According to r²SCAN, a boron interstitial defect (B_i) in Ni2Si3 (P6_3/mmc) has a change in total magnetic moment of the cell on adding one B atom of 0.00 μB.